First-principles data

formula	symmetry	system	theory	remark	result
Ir3Pd	I4/mmm	-	DFT-r2SCAN	-	interband ε2 at 3 eV 17; interband ε2 at 5 eV 4.9
CaZrV₂O₈	I-4m2, tetragonal	zirconium-site chromium (Cr_{Zr})	r²SCAN with HSE06 band edges	-	donor level (0/+) above Ev 0.89 eV; donor level (0/+) below Ec 3.09 eV; acceptor level (-/0) above Ev 1.88 eV; acceptor level (-/0) below Ec 2.10 eV
BiTeO₄	Cc, monoclinic	-	DFT-r2SCAN	-	mean Bader atomic volume of bismuth 17.8 Å^3; mean Bader atomic volume of tellurium 12.7 Å^3; mean Bader atomic volume of oxygen 13.4 Å^3
Ti₄TaC₄	I4/m, tetragonal	-	the bands' velocities (r²SCAN, with PBEsol's spin-orbit correction)	-	plasma frequency ωp (r²SCAN, with any spin-orbit correction) 3.70 eV
La₄AuAl₁₂	Im-3m, cubic	-	DFT-r2SCAN	metallic, and in good metals electrons carry most of the heat	B/G 1.36; speed of sound (longitudinal) 5.41 km/s; transverse speed of sound 3.30 km/s; vm 3.64 km/s; TD 392 K; minimum phonon thermal conductivity 0.87 W/(m·K)
ordered InBr₀.₂₅Cl₀.₇₅	Pmn2₁, orthorhombic	-	r²SCAN+rVV10	-	avg. Bader charge (In) 0.73 e; avg. Bader charge (Br) -0.68 e; avg. Bader charge (Cl) -0.74 e
CaCo12B6	R-3m	-	DFT-r2SCAN	-	on-site magnetic moment m_Ca -0.05 μB; on-site magnetic moment m_B -0.07 μB
Sr₂Au₃Al₄Ge	P-4m2, tetragonal	-	DFT-r2SCAN	-	width of the hyperbolic frequency range 0.00 eV; mean imaginary part of the interband dielectric function from 800 to 2500 nm 40